Simulation summary

According to r²SCAN+rVV10, Sc2SeI2 [R-3m] has an energy above the convex hull of 0.0 meV per atom, an E_coh per atom of 4.38 eV per atom, a density of states at the Fermi energy of 0.39 per eV per atom, a γ_band of 4.60 mJ/(mol K²), a density of 5.08 g cm⁻³ and a heat of formation with spin-orbit effects included of -1.562 eV per atom.